DFT results

Within r2SCAN, orthorhombic Al5Au3Ca2 (Cmc2_1, orthorhombic) is found to have an elastic stiffness constant C11 of 167 GPa, an elastic stiffness constant C12 of 58.6 GPa, an elastic stiffness constant C13 of 61.1 GPa, an elastic stiffness constant C22 of 152 GPa, an elastic stiffness constant C23 of 53.4 GPa and an elastic stiffness constant C33 of 123 GPa.
ZrGa2 in contact with InGaAs2(110) was studied in r²SCAN with HSE06 band edges (remark: this method failed its lab check), where its barrier height ΦBn equals -0.20 eV and its barrier height ΦBp equals 0.72 eV.